First-principles data

compound & space group & system & experiment & theory & remark & result \\
\hline
Li$_2$BeSiTe$_4$ & Ama2, #40 & - & - & r²SCAN & doubtful: it relaxed to a cell whose proportions differ from the given one's by over 8% & average volume per atom 29.2 A^3/atom \\
Sr$_2$AlGe & Amm2, #38 & - & - & r²SCAN & - & average volume per atom 30.9 A^3/atom \\
Rb4Nd3ErO8 & R-3m & - & - & r²SCAN & - & formation enthalpy -2.83 eV atom⁻¹ \\
Fr$_2$CdS$_2$ & Ibam, #72 & - & - & r2SCAN+rVV10 & - & CBM effective mass 0.25 m₀ \\
Ra$_2$Cu$_2$CmNbO$_8$ & P4/mmm, #123 & - & - & r²SCAN & - & E$_{hull}$ 18 meV atom⁻¹; cohesive energy (E$_{coh}$) 5.62 eV atom⁻¹; ρ 8.94 g cm⁻³; total magnetic moment 0.00 μB per formula unit; SOC-corrected formation energy -2.493 eV atom⁻¹ \\
CdZnS$_2$ & Pna2$_1$, #33 & nickel on the zinc site, defect formation energy minimized over growth conditions & - & r2SCAN with HSE06 band edges & - & formation energy in the +2 charge state with the Fermi level at the valence band maximum 0.64 eV; formation energy in the +1 charge state with the Fermi level at the valence band maximum -0.11 eV; formation energy in the 0 charge state with the Fermi level at the valence band maximum 0.45 eV; formation energy in the -1 charge state with the Fermi level at the valence band maximum 2.78 eV; formation energy in the -2 charge state with the Fermi level at the valence band maximum 6.41 eV \\
Fe$_6$GaSb$_3$ & P4/mmm, #123 & - & - & r²SCAN & - & ρ 7.66 g cm⁻³; cohesive energy (E$_{coh}$) 3.75 eV atom⁻¹; DOS at E$_F$ 0.51 per eV per atom \\
Ga2VBr2Cl6 & P-3 & - & - & r2SCAN+U+rVV10 shifted to the HSE06 gap & - & static index of refraction (electronic only) 1.70; electronic part of the relative permittivity (ε$_{el}$) 2.89; 589 nm refractive index 1.73; birefringence Δn at long wavelengths 0.048; birefringence at 589 nm 0.053; Abbe no. 33 \\
La$_2$(CN$_2$)NBr & Cmmm, #65 & - & - & r²SCAN & - & average QTAIM atomic volume of La 20.5 Å³; average QTAIM atomic volume of C 6.7 Å³; average QTAIM atomic volume of N 16.8 Å³; average QTAIM atomic volume of Br 33.6 Å³ \\
CaC2-type BaO$_2$ & - & - & refractive index 1.85 (at 589 nm, greatest principal value) & G0W0+BSE & - & binding energy E$_b$ of the lowest-energy direct exciton 0.714 eV; spectral position of the lowest-energy bright exciton 3.752 eV; BSE refractive index at 589 nm 1.859 \\
AgAl$_2$O$_4$ & Pnnm, #58 & - & - & r²SCAN & - & formation enthalpy -2.23 eV atom⁻¹ \\
BaSrCu$_2$Si$_2$ & P$\bar{3}$m1, #164 & - & - & MACE-MPA-0 (machine-learned potential) & - & bulk modulus K 46 GPa \\
ZnIn$_2$Cl$_4$ & C2/m, #12 & - & - & optPBE-vdW & - & bulk modulus K 14 GPa \\
Y$_2$O$_2$Se & P$\bar{3}$m1, #164 & under biaxial strain of +1.2% in the (0001) plane & - & HSE06 & - & calculated VBM–CBM gap 3.31 eV \\
Mo$_2$BC & Cmcm, #63 & - & - & r²SCAN & - & elastic stiffness C11 557 GPa; elastic stiffness C12 212 GPa; elastic stiffness C13 220 GPa; elastic stiffness C22 581 GPa; elastic stiffness C23 204 GPa; elastic stiffness C33 587 GPa \\
C$_{12}$H$_{17}$PS$_3$ & P2$_1$, #4 & - & - & r2SCAN+rVV10 & - & E$_{hull}$ 104 meV atom⁻¹; cohesive energy (E$_{coh}$) 4.48 eV atom⁻¹; ρ 1.44 g cm⁻³ \\
ZrRuSe & F$\bar{4}$3m, #216 & - & - & PET-OMat-S (machine-learned potential) & - & lowest optical phonon frequency at Γ (imaginary shown as negative) 174.7 cm^-1 \\
Ca$_2$Ta$_2$O$_7$ & C2/m, #12 & (110) surface, film 5.4 angstroms in thickness & - & PBEsol & - & surface energy σ 0.84 J m-2 \\
Sc3V3Ru10B4 & Amm2 & - & - & r²SCAN & - & 3d orbital population per Sc atom (occupied states) 1.8; E$_F$-referenced center of mass of the occupied Sc 3d partial DOS -2.15 eV; 3d orbital population per V atom (occupied states) 3.7; E$_F$-referenced center of mass of the occupied V 3d partial DOS -2.24 eV; 4d orbital population per Ru atom (occupied states) 7.3; E$_F$-referenced center of mass of the occupied Ru 4d partial DOS -2.70 eV \\
La$_5$Se$_4$S & I4/mmm, #139 & - & - & PET-OMAD-S (machine-learned potential) & - & G$_H$ 18.60 GPa; E$_{VRH}$ 51.78 GPa; elastic constant C$_{11}$ 104.6 GPa; elastic constant C$_{12}$ 98.68 GPa; elastic constant C$_{13}$ 32.20 GPa; elastic constant C$_{33}$ 182.9 GPa \\
IrHfAg$_2$O$_5$ & P1 & - & - & r²SCAN & the magnetic order is undecided & magnetization M 0.05 μB/atom \\
Ni$_3$Si & P6$_3$/mmc, #194 & - & - & r²SCAN & - & energy width ΔE of the hyperbolic window 0.00 eV; interband ε$_2$ averaged over 800–2500 nm 38 \\
LiTlAg$_2$Br$_6$ & R3, #146 & - & - & HSE06 & - & calculated VBM–CBM gap 1.39 eV \\
BaCaAg2Bi2 & P-3m1 & - & - & r2SCAN+rVV10 & - & average volume per atom 29.2 A^3/atom \\
NbN & Fm-3m & dilute O solute on N's site & - & r²SCAN & with a chemical potential of -1.78 eV for the replaced atom & solution energy E$_{sol}$ (elemental solute reference) -3.33 eV \\
Sc3Hf5N8 & R-3m & - & - & r²SCAN & - & pressure coefficient of the highest-frequency mode 3.3 cm-1/GPa; −d ln ω$_{max}$/d ln V 1.47; minimum mode Grüneisen parameter γ$_{min}$ (ω ≥ 50 cm-1) 1.09; incompressibility 254 GPa \\
Sc$_2$YAlN$_4$ & P3m1, #156 & - & - & PBEsol & doubtful: two programs disagree under PBEsol & refractive index difference n$_e$ − n$_o$ 0.060 \\
NaVO$_2$F$_2$ & P2$_1$, #4 & chlorine on the oxygen site, 2a site (0.22, 0.04, 0.56), most favorable growth conditions for the defect & - & r2SCAN with HSE06 band edges & further charges may be stable & formation energy in the +1 charge state with the Fermi level at the valence band maximum -1.74 eV; formation energy in the 0 charge state with the Fermi level at the valence band maximum 0.81 eV \\
PbUZrO6 & P-31c & - & - & r²SCAN & - & effective mass of holes in the a–b plane 2.4 m₀; m$_h$* along c 0.65 m₀ \\
CdZnSe$_2$ & P$\bar{4}$m2, #115 & cadmium-on-zinc antisite defect, defect formation energy minimized over growth conditions & - & r2SCAN+rVV10 with HSE06 band edges & - & formation energy in the 0 charge state with the Fermi level at the valence band maximum 0.00 eV \\
SrCa$_2$CdBr$_8$ & P2/m, #10 & - & - & r2SCAN+rVV10 & - & effective mass of holes at an angle of 11° to [101] 2.5 m₀; effective mass of holes at an angle of 14° to [10$\bar{1}$] 7.1 m₀; hole effective mass along the b axis 10 m₀ \\
La$_2$PTe & R$\bar{3}$m, #166 & (10$\bar{1}$4) surface & - & r²SCAN & - & WF 2.81 eV \\